Calculated properties

crystal; symmetry; functional; result
ilmenite-type ZnSiO3; R-3; DFT (LDA); "cell volume (hexagonal axes) 262.1 Å³; number of atoms in the cell 30"
MgNb4O12V; P1, triclinic; r2SCAN+U; cell volume (Z = 1) 220.1 Å³
wolframite-type manganese(II) tungstate; -; DFT-PBE; "cell volume (12 atoms) 139.8 Å³; volume per atom 11.65 Å³"
HfPt2S6; R-3, rhombohedral; rVV10; "cell volume (hexagonal axes) 561.9 Å³; number of formula units Z 3"
As4CuPdSr2; Amm2, orthorhombic; PET-OMAD-S (machine-learned potential); "cell volume (16 atoms) 336.9 Å³; volume per atom 21.06 Å³"
gupeiite (triiron silicide); -; DFT-r2SCAN; "cell volume 177.6 Å³; number of atoms in the cell 16"
La2RuAg; Amm2; DFT-r2SCAN; "cell volume 210.5 Å³; number of formula units Z 2"
Ga3O14Si2TaZn3; P321, trigonal; MACE-MPA-0 (machine-learned potential); "cell volume (Z = 1) 265.8 Å³; volume per atom 11.56 Å³"